Computed values

According to r2SCAN+rVV10, BaMn2Te6 (I4/mmm) has a volume of the conventional unit cell of 626.4 Å³ and a number of formula units Z of 2.

According to r2SCAN, orthorhombic calcium thiocyanate (Ca(SCN)2) (No. 58) has a unit cell volume (Z = 2) of 284.3 Å³ and a volume per atom of 20.31 Å³.

At the LDA level, tetragonal CuScSe2 (No. 122) shows a volume of the conventional unit cell (16 atoms) of 371.0 Å³ and a volume per atom of 23.19 Å³.

At the r2SCAN+rVV10 level, trigonal NaScZr2Se6 (No. 162) shows a unit cell volume (10 atoms) of 265.5 Å³.

At the BLYP level, rock-salt indium nitride shows a unit cell volume (Z = 4) of 111.9 Å³.

At the r2SCAN level, monoclinic YBiMo2N6 (No. 15) shows a unit cell volume (Z = 4) of 619.4 Å³ and a volume per atom of 15.49 Å³.

According to PET-OMat-S (machine-learned potential), orthorhombic YLuSi2 (No. 38) has a unit-cell volume of 167.9 Å³ and a number of formula units Z of 2.

According to HSE06, cubic Cs2TlCrF6 (No. 225) has a unit cell volume of 795.2 Å³ and a number of atoms in the cell of 40.

At the rigid-ion Morse (force field) level, body-centered tetragonal zinc oxide shows a volume of the unit cell (8 atoms) of 97.16 Å³ and a volume per atom of 12.15 Å³.

At the PBE level, rock-salt KBr (Fm-3m) shows a unit cell volume of 300.6 Å³ and a number of formula units Z of 4.

At the PBEsol level, orthorhombic TcMnIr2 (No. 51) shows a volume of the unit cell (16 atoms) of 213.0 Å³.

At the r2SCAN level, wurtzite zinc selenide shows a volume of the unit cell of 90.97 Å³ and a number of atoms in the cell of 4.

At the HSE06 level, tetragonal Gd2AgZn (No. 123) shows a volume of the unit cell of 97.43 Å³ and a number of formula units Z of 1.

According to r2SCAN, trigonal BaPu2O6 (No. 162) has a unit cell volume of 161.3 Å³, a number of atoms in the cell of 9 and a volume per atom of 17.92 Å³.

At the r2SCAN level, orthorhombic BaMg2Cu3 (No. 65) shows a cell volume V (Z = 2) of 250.4 Å³.

According to r2SCAN+rVV10, T′-La2PdO4 (I4/mmm) has a unit cell volume (Z = 2) of 205.5 Å³.

According to r2SCAN, Mn5Si3B (P-62m) has a unit cell volume of 205.4 Å³ and a number of formula units Z of 2.

According to rVV10, monoclinic BiInSb2S6 (No. 8) has a unit cell volume of 505.1 Å³ and a number of formula units Z of 2.

At the r2SCAN level, USc2Ni9 (R-3m) shows a conventional cell volume (hexagonal axes) of 475.2 Å³ and a number of formula units Z of 3.

According to rigid-ion Morse (force field), orthorhombic calcium orthostannate (Ca2SnO4) (No. 55) has a volume of the unit cell of 184.3 Å³, a number of atoms in the cell of 14 and a volume per atom of 13.16 Å³.

According to B3LYP, triclinic AlGa3Se6 (No. 1) has a unit cell volume of 272.7 Å³ and a number of formula units Z of 1.

According to Stillinger-Weber (force field), Cd5S2Se2Te (Cm) has a unit-cell volume of 552.8 Å³ and a number of atoms in the cell of 20.

At the r2SCAN level, LaY2Ni4Zn2 (C2/m) shows a unit cell volume (18 atoms) of 325.8 Å³.

According to MACE-MPA-0 (machine-learned potential), trigonal Sr2TiVTe6 (No. 164) has a unit cell volume of 309.2 Å³ and a number of atoms in the cell of 10.